Calculated properties

HSE06 hybrid DFT predicts that ordered Hf0.5Zr0.5O2 (#65) has a volume of the conventional unit cell (12 atoms) of 150.9 Å³ and a volume per atom of 12.57 Å³.

r2SCAN+rVV10 predicts that HgBeSe2 (#122) has a volume of the conventional unit cell of 352.6 Å³, a number of formula units Z of 4 and a volume per atom of 22.04 Å³.

r2SCAN meta-GGA predicts that LiCr3O8 (#12) has a volume of the conventional unit cell (Z = 2) of 279.8 Å³.

SCAN+rVV10 predicts that 4H-silicon carbide (#186) has a volume of the conventional unit cell of 82.27 Å³, a number of atoms in the cell of 8 and a volume per atom of 10.28 Å³.

r2SCAN meta-GGA predicts that silver bismuth sulfide (#141) has a volume of the conventional unit cell of 359.7 Å³ and a number of atoms in the cell of 16.

r2SCAN meta-GGA predicts that face-centered cubic rhodium has a volume of the conventional unit cell (4 atoms) of 55.82 Å³.

PET-OMat-S (machine-learned potential) predicts that HfSnO4 (Cmmm) has a volume of the conventional unit cell of 152.2 Å³ and a number of formula units Z of 2.

r2SCAN meta-GGA gives Li2Sc2Zr2Pt5 (#139) a volume of the conventional unit cell (22 atoms) of 380.4 Å³.

r2SCAN meta-GGA predicts that ScPtPdIn (#216) has a volume of the conventional unit cell (16 atoms) of 279.1 Å³.

HISS predicts that TiMnRhPb (#216) has a volume of the conventional unit cell (16 atoms) of 243.2 Å³ and a volume per atom of 15.20 Å³.

SOGGA predicts that Pt4SiGe3 (Pmm2) has a volume of the conventional unit cell of 155.3 Å³ and a number of atoms in the cell of 8.

r2SCAN meta-GGA predicts that RhPb2 (I4/mcm) has a volume of the conventional unit cell of 265.9 Å³ and a number of formula units Z of 4.

r2SCAN+rVV10 predicts that Na4ScPa3Te8 (#166) has a volume of the conventional unit cell (hexagonal axes) of 1474 Å³ and a number of atoms in the cell of 48.

GGA-PBEsol predicts that Hf2Ni8AsP3 (#38) has a volume of the conventional unit cell of 337.4 Å³, a number of formula units Z of 2 and a volume per atom of 12.05 Å³.

HSE06+D3 predicts that In3GaTe2Se2 (#6) (remark: doubtful: the cell may not be fully relaxed) has a volume of the conventional unit cell of 261.2 Å³ and a number of formula units Z of 1.

r2SCAN meta-GGA predicts that Cu12GeSi3 (#123) has a volume of the conventional unit cell of 189.1 Å³ and a number of formula units Z of 1.

r2SCAN+D3(BJ)-ATM predicts that BaLuO6Br (P312) has a volume of the conventional unit cell (Z = 1) of 140.0 Å³ and a volume per atom of 15.55 Å³.

r2SCAN meta-GGA gives Hf6Al7 (#166) a volume of the conventional unit cell (hexagonal axes) of 705.9 Å³ and a number of atoms in the cell of 39.

r2SCAN+rVV10 gives Tl2RuCl4F2 (#12) a volume of the conventional unit cell (Z = 2) of 401.6 Å³.

GGA-PBEsol predicts that lithium scandium tetrafluoride (#88) has a volume of the conventional unit cell (Z = 4) of 248.1 Å³.

PET-OMat-S (machine-learned potential) gives TiWAl4 (#38) a volume of the conventional unit cell (12 atoms) of 186.4 Å³.

GGA-PBE gives TiSiO4 (Pmc21) a volume of the conventional unit cell (12 atoms) of 234.1 Å³.

GGA-PBEsol predicts that CsBC7 (#194) has a volume of the conventional unit cell (Z = 2) of 261.7 Å³ and a volume per atom of 14.54 Å³.

r2SCAN meta-GGA gives FePt2 (#189) a volume of the conventional unit cell of 130.0 Å³, a number of atoms in the cell of 9 and a volume per atom of 14.45 Å³.

GGA-PBEsol predicts that In3B2As5 (#44) has a volume of the conventional unit cell of 427.8 Å³ and a number of formula units Z of 2.

r2SCAN+U gives CsFeSbF6 (#1) a volume of the conventional unit cell of 170.1 Å³, a number of atoms in the cell of 9 and a volume per atom of 18.90 Å³.

r2SCAN+U predicts that Na2CaPuCl8 (P2/m) has a volume of the conventional unit cell (12 atoms) of 340.0 Å³.

PET-MAD-S 1.6 (machine-learned potential) gives scheelite-type barium tungstate a volume of the conventional unit cell (24 atoms) of 403.5 Å³ and a volume per atom of 16.81 Å³.

r2SCAN meta-GGA gives face-centered cubic aluminum a volume of the conventional unit cell (4 atoms) of 63.48 Å³.

revTPSS gives MgScRuCu (#216) a volume of the conventional unit cell of 249.2 Å³, a number of formula units Z of 4 and a volume per atom of 15.58 Å³.

PET-MAD-S 1.6 (machine-learned potential) predicts that Sn4SPoTe2 (#42) has a volume of the conventional unit cell (Z = 4) of 1048 Å³ and a volume per atom of 32.76 Å³.

r2SCAN+U predicts that LiCo3O4 (#164) has a volume of the conventional unit cell (8 atoms) of 77.92 Å³.